Calculated properties

[DFT (r2SCAN)] Cd1 Er2 Ge2 (space group P4/mbm, no. 127): superconducting transition temperature for μ* = 0.10 without 4f moments = 0.00 K, superconducting transition temperature for μ* = 0.16 without 4f moments = 0.00 K